Computed values

SrMg₃S₄ [#123]; HSE06; calculated smallest direct gap: 3.254 eV
Li₂BaSnTe₂Se₂ [#42], using the Li₂SrSnTe₂Se₂ cell parameters; PBEsol; calculated smallest direct gap: 0.904 eV
CuGeNO [#59]; LDA (remark: doubtful: the gap is so narrow that the bands may be crossed or inverted); calculated smallest direct gap: 0.035 eV
Ca₄AsSbO [#107]; HLE16; calculated smallest direct gap: 1.737 eV
ZnGa₄As₄S [#160]; WC; calculated smallest direct gap: 0.551 eV
C2N2Se [Cmce], at 4 GPa; r²SCAN+D3(BJ); calculated smallest direct gap: 3.403 eV
CdTiSO₆ [#149]; r2SCAN; calculated smallest direct gap: 2.736 eV
Hf₂TiS₅Se [#8], two-dimensional (2D) nanosheet, 3-layer-thick film; HSE06+D3; calculated smallest direct gap: 1.285 eV
Lu₂ZrO₅ [#63], (110) slab, slab thickness = 7.6 Å; HSE06; calculated smallest direct gap: 5.118 eV
CuBSe₂ [#33], (010) slab, slab thickness = 11.0 Å; PBEsol; calculated smallest direct gap: 1.601 eV
C10H8ClNO2S [P-1]; mBEEF; calculated smallest direct gap: 4.292 eV
BaCaCdP₂ [#36], using the BaCaZnP₂ cell parameters; HSE06; calculated smallest direct gap: 1.768 eV